Computed values

At the r²SCAN level, the manganese rhodium silicide MnRhSi (space group Ima2) shows a net moment of 1.31 μB per atom. At the r²SCAN level, the Ca-Fe-Pt compound Ca2FePt2 (space group Immm) shows a net moment of 0.00 μB per atom. According to r²SCAN, the thallium silver zinc sulfide TlAgZn2S4 (space group I-42m) has a net moment of 0.00 μB per atom. At the HSE06 level, VO2(R) (shear strain of +3% between the [001] and [100] directions) shows a net moment of 0.33 μB per atom. At the BLYP level, ScTiMn4 (space group F-43m) (spins up-up-down-down) (remark: doubtful: the cell isn't fully relaxed) shows a net moment of 0.00 μB per atom. At the r²SCAN+rVV10 level, Nb3WS8 (space group R3m) (remark: the magnetic order is undecided) shows a net moment of 0.21 μB per atom. At the r²SCAN+rVV10 level, Rb2Cr2SnSe6 (space group C2/m) shows a net moment of 0.00 μB per atom. According to r²SCAN, the vanadium oxide V5O6 (space group P3112) has a net moment of 0.00 μB per atom.